Simulation summary

monoclinic Sr2Ag(AsO4)2(010) surface in C2/m, terminated by half a layer of O over Sr2AgAs2O4, from the bulk band edges by r2SCAN meta-GGA => surface electron affinity 6.00 eV